* tetragonal CdBaPF (space group #129): DFT-HSE06 unit cell volume (8 atoms) 180.5 Å³
* Pd2In3Pb (space group Fmm2): DFT-PBEsol unit cell volume (24 atoms) 495.4 Å³
* RuNi3Si8 (space group Cmmm): DFT-PBEsol cell volume 323.0 Å³, number of atoms in the cell 24, volume per atom 13.46 Å³
* orthorhombic CrSi2 (space group #70): revM06 unit cell volume (Z = 8) 274.1 Å³
* Cd2Hg3SSe4 (space group R3m): Stillinger-Weber (force field) conventional cell volume (hexagonal axes, 30 atoms) 820.8 Å³
* orthorhombic ZnCd2Te3 (space group #44): DFT-HSE06 unit cell volume 397.3 Å³, number of formula units Z 2
* HgZnO2 (space group R-3m): DFT-HSE06 unit cell volume (hexagonal axes) 164.0 Å³, number of atoms in the cell 12
* hexagonal SnAl5Ag12 (space group #189): DFT-r2SCAN volume of the unit cell 307.2 Å³, number of atoms in the cell 18
* tetragonal InGa4As5 (space group #82): PET-OMat-S (machine-learned potential) unit cell volume (20 atoms) 498.1 Å³, volume per atom 24.91 Å³
* orthorhombic InAuH4 (space group #65): PBE+D3(BJ) volume of the unit cell 140.6 Å³, number of atoms in the cell 12
* cubic Al2RhIr (space group #225): HISS unit-cell volume (Z = 4) 208.8 Å³
* TaOSe (space group Pmn21): DFT-PBEsol cell volume V (Z = 2) 99.28 Å³
* Sr3As4 (space group Fdd2): DFT-PBEsol unit-cell volume (Z = 8) 1555 Å³
* tetragonal NiCoCaSi2 (space group #119): DFT-r2SCAN unit cell volume 148.9 Å³, number of formula units Z 2
* monoclinic CrLi4O5 (space group #15): DFT-r2SCAN cell volume 376.0 Å³, number of formula units Z 4
* Bi2RuFeO6 (space group R3): MACE-MPA-0 (machine-learned potential) cell volume V (hexagonal axes, Z = 3) 389.9 Å³
* Chevrel Mo6LiSe8: DFT-r2SCAN volume of the conventional unit cell (hexagonal axes) 941.4 Å³, number of atoms in the cell 45, volume per atom 20.92 Å³
* tetragonal AlGaIn2P4 (space group #115): SCAN volume of the conventional unit cell (8 atoms) 181.9 Å³
* Y2CoAg (space group Fm-3m): DFT-PBE conventional cell volume (Z = 4) 344.5 Å³, volume per atom 21.53 Å³
* orthorhombic CuK2I (space group #63): SG4 volume of the unit cell (16 atoms) 627.5 Å³
* ZrS2 (space group Pmmn): DFT-r2SCAN unit cell volume 112.3 Å³, number of atoms in the cell 6
* orthorhombic Al3P2Sb (space group #44): DFT-PBEsol cell volume V 276.5 Å³, number of formula units Z 2, volume per atom 23.04 Å³
* monoclinic Ac2GeF8 (space group #5): DFT-r2SCAN unit-cell volume (22 atoms) 337.5 Å³, volume per atom 15.34 Å³
* In5NAs4 (space group I-4m2): GFN1-xTB (tight binding) unit cell volume 502.0 Å³, number of atoms in the cell 20